r2SCAN run on Tb6Er2YSc3 [C2/m] finished: E_above_hull = 77 meV/atom, DOS(E_F) = 1.39 per eV per atom, bare Sommerfeld coefficient = 39.2 mJ/(mol K²), ρ_calc = 6.89 g/cc, net magnetic moment excluding 4f moments = 0.86 μB per formula unit
PBEsol+DMFT run on hexagonal FeZn2Al6 [P-62m], under biaxial strain of -1% in the (0001) plane finished: γ_el = 12.105 mJ/(mol K²)
a learned potential, harmonic, on a structure that the potential relaxed and DFT didn't run on rhombohedral PrAg3Te3 [R-3] finished: upper-to-lower edge frequency ratio of the lowest phonon band gap (machine-learning potential, 1 if no gap) = 1.17, vibrational zero-point energy calculated with a machine learning force field = 17.2 meV/atom, vibrational entropy at 298 K from a machine-learning potential = 338.8 J/(mol K)
r2SCAN run on MgNi3Sc4 [Im-3m] finished: average linear thermal expansion coefficient at room temperature = 14.94 ppm/K, thermodynamic Grüneisen parameter γ_th at room temperature = 1.800, C_P(T = 300 K) = 194.96 J/(mol K), S(298.15 K) = 271.04 J/(mol K)
r2SCAN run on EuRh(PO4)2 [C2/m] finished: E_above_hull = 13 meV/atom, atomization energy per atom = 5.43 eV per atom, DOS(E_F) = 0.55 per eV per atom, bare Sommerfeld coefficient = 15.5 mJ/(mol K²), ρ_calc = 5.04 g/cc
r2SCAN run on tetragonal Sc3Zr2Ag [P4/mmm] finished: E_above_hull = 44 meV/atom, atomization energy per atom = 4.45 eV per atom, DOS(E_F) = 1.10 per eV per atom, bare Sommerfeld coefficient = 15.48 mJ/(mol K²), ρ_calc = 5.23 g/cc
r2SCAN run on La5V3O7S6 [Pmmn] finished: E_above_hull = 0.0 meV/atom, atomization energy per atom = 6.19 eV per atom, DOS(E_F) = 0.31 per eV per atom, bare Sommerfeld coefficient = 15.3 mJ/(mol K²), ρ_calc = 5.45 g/cc
r2SCAN run on monoclinic MgRh2 [Cm] finished: E_above_hull = 79 meV/atom, atomization energy per atom = 4.45 eV per atom, DOS(E_F) = 0.81 per eV per atom, bare Sommerfeld coefficient = 5.73 mJ/(mol K²), ρ_calc = 8.80 g/cc
r2SCAN run on tetragonal MnRhIr2 [P4/mmm] finished: E_above_hull = 21 meV/atom, atomization energy per atom = 5.96 eV per atom, DOS(E_F) = 0.94 per eV per atom, bare Sommerfeld coefficient = 8.88 mJ/(mol K²), ρ_calc = 16.27 g/cc, formation enthalpy with spin-orbit coupling = -0.239 eV per atom
PBEsol+DMFT run on tetragonal Li4Cd4TiAg [P4/m] finished: γ_el = 23.98 mJ/(mol K²)
PBEsol+DMFT run on tetragonal CoNi4 [I4/m], +3% shear, axes [110] and [001] finished: γ_el = 129.30 mJ/(mol K²)
r2SCAN run on tetragonal Pd6AgGa [P4/mmm] finished: E_above_hull = 41 meV/atom, atomization energy per atom = 4.03 eV per atom, DOS(E_F) = 0.91 per eV per atom, bare Sommerfeld coefficient = 17.20 mJ/(mol K²), ρ_calc = 11.25 g/cc
r²SCAN+rVV10 run on cubic LaRu4Bi12 [Im-3] finished: E_above_hull = 47 meV/atom, atomization energy per atom = 3.73 eV per atom, DOS(E_F) = 0.55 per eV per atom, bare Sommerfeld coefficient = 22.1 mJ/(mol K²), ρ_calc = 11.2 g/cc, formation enthalpy with spin-orbit coupling = -0.062 eV per atom
r2SCAN run on orthorhombic TbMnSi [Pnma] finished: DOS(E_F) = 0.70 per eV per atom, bare Sommerfeld coefficient = 4.98 mJ/(mol K²), ρ_calc = 6.96 g/cc, net magnetic moment excluding 4f moments = 0.00 μB per formula unit
r2SCAN run on monoclinic Ca2HfSnO6 [P21/c] finished: phonon contribution to the entropy (T = 50 K) = 10 J/(mol K), phonon contribution to the entropy (T = 100 K) = 46 J/(mol K), phonon contribution to the entropy (T = 200 K) = 131 J/(mol K), phonon contribution to the entropy (T = 298 K) = 203 J/(mol K), phonon contribution to the entropy (T = 600 K) = 355 J/(mol K), phonon contribution to the entropy (T = 1000 K) = 478 J/(mol K)
PBEsol+DMFT run on Co3Ni [P4/mmm] finished: γ_el = 51.80 mJ/(mol K²)
PBEsol+DMFT run on cubic Fe3Ge [Pm-3n] finished: γ_el = 114.08 mJ/(mol K²)
PBEsol+DMFT run on tetragonal La3FeSn [P4mm] finished: γ_el = 8.400 mJ/(mol K²)
r2SCAN run on monoclinic Y6PSe3S2 [C2/m] finished: E_above_hull = 0.0 meV/atom, atomization energy per atom = 5.59 eV per atom, DOS(E_F) = 0.37 per eV per atom, bare Sommerfeld coefficient = 10.6 mJ/(mol K²), ρ_calc = 5.24 g/cc
r2SCAN run on rhombohedral WTeO6 [R-3] finished: phonon contribution to the entropy (T = 50 K) = 6.4 J/(mol K), phonon contribution to the entropy (T = 100 K) = 28.0 J/(mol K), phonon contribution to the entropy (T = 200 K) = 84.0 J/(mol K), phonon contribution to the entropy (T = 298 K) = 134.4 J/(mol K), phonon contribution to the entropy (T = 600 K) = 249.6 J/(mol K), phonon contribution to the entropy (T = 1000 K) = 345.6 J/(mol K)
PET-OMAD-S (machine-learned potential) run on ScAgS2 [P-421m] finished: min. optical phonon freq. at Γ (imag. as negative) = 50.42 cm-1, average linear thermal expansion coefficient at room temperature = 13.80 ppm/K, basal-plane linear expansion coefficient α_⊥ at room temperature = 25.20 ppm/K, linear expansion coefficient α_∥c at room temperature = -8.996 ppm/K, thermodynamic Grüneisen parameter γ_th at room temperature = 1.516, C_P(T = 300 K) = 93.92 J/(mol K)
r²SCAN+rVV10 run on amorphous Ta74Ge26 oxide (remark: a learned potential made the glass) finished: S_vib(300 K) = 2.38 k_B per atom, zero-point energy (ZPE) = 73.9 meV/atom
r2SCAN run on hexagonal Mo2GeB [P63/mmc] finished: E_above_hull = 98 meV/atom, atomization energy per atom = 5.57 eV per atom, DOS(E_F) = 0.43 per eV per atom, bare Sommerfeld coefficient = 4.04 mJ/(mol K²), ρ_calc = 8.44 g/cc
r2SCAN run on orthorhombic ScAgInSn [Pmmm] finished: E_above_hull = 17 meV/atom, atomization energy per atom = 3.51 eV per atom, DOS(E_F) = 0.32 per eV per atom, bare Sommerfeld coefficient = 3.04 mJ/(mol K²), ρ_calc = 7.57 g/cc, formation enthalpy with spin-orbit coupling = -0.375 eV per atom